Calculated properties

At the DFT-HSE06 level, a (001)-oriented film of La2Rh2Zn (about 12 Å thick (on the ordered crystal's own axes), with Cu for the outermost Rh) shows a density of states within about 0.2 eV of the Fermi energy of 0.551 states/eV per atom.
According to r2SCAN+SOC, BaPtSnGe2 (I4mm) has a density of states within about 0.2 eV of the Fermi energy of 0.352 states/eV per atom.
At the DFT-PBEsol level, Pt4Pd (R-3m) shows a density of states within about 0.2 eV of the Fermi energy of 1.813 states/eV per atom, an arithmetic mean of the Voigt and Reuss shear moduli of 68.44 GPa, a Hill Young's modulus EH of 189.4 GPa, a c11 of 386.4 GPa, a c12 of 224.6 GPa and a c13 of 211.3 GPa.
At the PBEsol+SOC level, AgNi2VS4 (P-42m) shows a density of states within about 0.2 eV of the Fermi energy of 0.802 states/eV per atom, a highest spin moment of any atom of 0.516 μ_B and a max. abs. orbital moment on a single atom of 0.061 μ_B.